crystal & symmetry & case & theory & remark & result \\
\hline
rhombohedral CaSnN2 & No. 166 & - & r²SCAN & - & in-plane (ab) electron effective mass 0.20 m_e; electron effective mass along [001] 0.23 m_e \\
HgCd2Se3 & Cc & electrons & r2SCAN + spin-orbit coupling & The undoped crystal's own electrons and holes change the coefficient by 10 μV/K or more up to 10¹⁸ per cm³ at 900 K, and the second set's often at heavier doping and lower temperature too. Those values hang on the gap, and on giving electrons and holes the same relaxation time. r2SCAN usually makes a gap too narrow. HSE06 gives these bands a gap of 0.81 eV & thermoelectric power at 300 K and a carrier density of 1e+18 cm⁻³ -138 μV K⁻¹; thermoelectric power at 300 K and a carrier density of 1e+19 cm⁻³ -46 μV K⁻¹ \\
orthorhombic SrAu2B2 & No. 70 & in the SrIr2B2 lattice & GGA-PBEsol & - & calculated band gap 0.00 eV \\
monoclinic MnRh2SeO8 & No. 10 & in the MnRh2TeO8 lattice & OFR2 & - & average DOS within approximately ±0.4 eV of the Fermi level 0.442 states/eV per atom; spin polarization P close to the Fermi level 24.90 %; largest local spin magnetic moment μ_spin 2.517 μB \\
monoclinic GaHfCl5 & No. 15 & - & r2SCAN+rVV10 & - & average Bader volume of Ga 25.0 Å³; average Bader volume of Hf 11.6 Å³; average Bader volume of Cl 31.6 Å³ \\
tetragonal Zr4CoAu & No. 124 & - & r²SCAN & - & magnitude of CQ(Co) 5.40 MHz; highest Co NQR frequency 1.16 MHz \\
tetragonal MgCdGe2P4 & No. 82 & in the MgCdSi2P4 lattice & HISS & - & calculated band gap 2.21 eV \\
rhombohedral Pb3CdSnTe5 & No. 160 & -0.8% equibiaxial strain in (0001) & PET-OMAD-S (machine-learned potential) & - & energy relative to the unstrained structure 0.581 meV atom⁻¹; mean in-plane stress (negative in compression) -0.367 GPa \\
orthorhombic O (oxygen) & No. 69 & - & r2SCAN+rVV10 shifted to the HSE06 gap & - & E_onset (direct absorption, α = 1/μm) 4.42 eV; calculated blueshift of the absorption onset from the bandgap 0.03 eV; E_onset (direct absorption, α = 10/μm) 4.76 eV; α_direct at λ = 589 nm 0.00 per μm; η_max of an ideal 0.5 μm thick solar cell (direct transitions only) 0.0 % \\
Sn33.33O66.67 glass (at.%) & - & germanium substitutional on tin (Ge_Sn), site-averaged & HSE & this method failed its lab check; a learned potential made the glass; only 2 of 6 sites gave a value & E(0/2-) - E_VBM 3.54 eV; E_CBM - E(0/2-) -1.16 eV \\
monoclinic ReO2F3 (rhenium dioxide trifluoride) & No. 14 & - & r2SCAN+rVV10 and r2SCAN & - & Fröhlich coupling constant α for holes 11.8; ⟨ħω_LO⟩ 44 meV \\
Re4AsS8Br2 & P-1 & - & r2SCAN+rVV10 & - & calculated band gap 1.43 eV \\
BaSi2 & P4332 & -1% biaxial strain in the (111) plane & r²SCAN & - & energy relative to the unstrained structure 2.179 meV atom⁻¹; mean in-plane stress (negative in compression) -1.400 GPa \\
hexagonal HfMn6GaSn5 & No. 187 & - & r²SCAN & - & main component Vzz of the EFG tensor at Hf 3.54 ×10²¹ V/m²; Hf quadrupolar asymmetry parameter ηQ 0.20; magnitude of CQ(Hf) 288 MHz; highest Hf NQR frequency 61.5 MHz; main component Vzz of the EFG tensor at Mn -4.11 ×10²¹ V/m²; Mn quadrupolar asymmetry parameter ηQ 0.57 \\
C28H28P6 & P-1 & - & r2SCAN+rVV10 shifted to the HSE06 gap & - & long-wavelength refractive index 1.92; ε∞ 3.69; RI at 589 nm 1.99; optical birefringence (λ → ∞) 0.194; birefringence value (Δn) at λ = 589 nm 0.224; reciprocal dispersive power 19 \\
monoclinic zirconium dioxide & No. 14 & aluminum–lanthanum complex (Al_Zr–La_Zr) & PBE0 & the host may rearrange around Al_Zr–La_Zr(0) & binding energy of the complex ((Al_Zr-La_Zr)⁰ formed from Al_Zr⁰ + La_Zr⁰, positive means attraction) 2.07 eV \\